Computed values

Ca$_2$Ge$_3$O$_8$ in No. 12 was studied in HSEsol, where its total spin moment equals 0.00 μB/formula unit. rubidium lanthanum gold oxide (Rb$_3$La$_2$AuO$_4$) in No. 166 was studied in r2SCAN, where its total spin moment equals 0.00 μB/formula unit. rubidium molybdenum chloride (RbMoCl$_6$) in No. 166 was studied in PBEsol (remark: another spin order may be lower), where its total spin moment equals 1.00 μB/formula unit. uranium nickel antimonide (UNiSb$_2$) in No. 129 was studied in PBEsol (remark: not the ground state), where its total spin moment equals 1.64 μB/formula unit. ScTiAg$_2$ intermetallic in No. 51 was studied in r2SCAN (remark: another spin order may be lower), where its total spin moment equals 1.50 μB/formula unit. Within PBEsol, orthorhombic EuI$_2$ in No. 61 is found to have a total spin moment of 7.00 μB/formula unit. Pd$_4$TeSe$_3$ in No. 160 was studied in rev-vdW-DF2, where its total spin moment equals 0.00 μB/formula unit. Within r2SCAN+rVV10, ZnSn3Sb2 in Pmma is found to have a total spin moment of 0.00 μB/formula unit. potassium magnesium nickel fluoride (K$_2$MgNiF$_6$) in No. 123 was studied in r2SCAN (remark: other calculations of this phase find no net moment), where its total spin moment equals 2.0 μB/formula unit. Ni3(BO3)2 in Pnnm was studied in r2SCAN+U (remark: in its own antiferromagnetic order), where its total spin moment equals 0.00 μB/formula unit. Within LDA, nickel platinum silicide (Ni$_2$PtSi$_6$) in No. 71 is found to have a total spin moment of 0.00 μB/formula unit. barium niobium vanadium oxide (BaNb$_5$VO$_{16}$) in No. 38 was studied in PBE+U, where its total spin moment equals 0.00 μB/formula unit. Ba$_6$ZnAl$_9$ intermetallic in No. 156 was studied in r2SCAN, where its total spin moment equals 0.00 μB/formula unit. TiV$_5$Mn$_6$ intermetallic in No. 65 was studied in r2SCAN, where its total spin moment equals 2.06 μB/formula unit. plutonium zirconium arsenide (PuZrAs$_2$) in No. 166 was studied in r2SCAN, where its total spin moment equals 0.00 μB/formula unit. niobium vanadium sulfide (Nb$_3$VS$_6$) in No. 182 was studied in r2SCAN (remark: the magnetic order is undecided), where its total spin moment equals 0.00 μB/formula unit. Within r2SCAN+rVV10, Cu2BeF6 in P21/c is found to have a total spin moment of 0.00 μB/formula unit. Within r2SCAN+rVV10, GeSiCl$_4$ in No. 38 is found to have a total spin moment of 0.00 μB/formula unit. LiHf3Re2 in P4/nmm was studied in r2SCAN, where its total spin moment equals 0.00 μB/formula unit. Within PBE, zirconium iron cobalt antimonide (Zr$_2$FeCoSb$_2$) in No. 122 is found to have a total spin moment of 1.00 μB/formula unit. Within r2SCAN+rVV10, Rb2NpCl6 in Fm-3m is found to have a total spin moment of 3.00 μB/formula unit. Within r2SCAN+rVV10, Sr2HfTiO6 in I4/m is found to have a total spin moment of 0.00 μB/formula unit. Within r2SCAN+D3(BJ), iron tantalum telluride (FeTaTe$_3$) in No. 11 (remark: other calculations of this phase find no net moment) is found to have a total spin moment of 2.29 μB/formula unit. Within LDA, triclinic CuWO4 in P-1 (remark: in its own antiferromagnetic order) is found to have a total spin moment of 0.00 μB/formula unit.